Computed values

compound & symmetry & functional & result \\
\hline
Ba6RhCuAu2 & R3 & r2SCAN & calculated band gap with spin-orbit coupling 0.00 eV \\
La2ScRhO6 & P21/c & r2SCAN & rms displacement along one axis at 0 K (La) 0.034 Å; rms displacement along one axis at 0 K (Sc) 0.038 Å; rms displacement along one axis at 0 K (Rh) 0.029 Å; rms displacement along one axis at 0 K (O) 0.057 Å \\
Ti$_3$Zn$_6$Si$_2$Ge & C2/m & PET-MAD-S 1.6 (machine-learned potential) & shear modulus (Hill average) 57.16 GPa; Young's modulus (Hill average) 145.7 GPa; highest zone-centre vibration of the computed cell 324.7 cm⁻¹; energy of mixing from TiZn2Si and TiZn2Ge in the P4/mmm structure 0.749 meV/atom; Poisson's ratio (Hill average) 0.275; longitudinal speed of sound in a polycrystal 5.349 km/s \\
CaYPS & R3m & r2SCAN & bulk over shear modulus 1.41; longitudinal sound speed 6.34 km/s; transverse sound speed 3.83 km/s; mean sound speed 4.24 km/s; Debye temperature 441 K; minimum lattice thermal conductivity 0.95 W/(m K) \\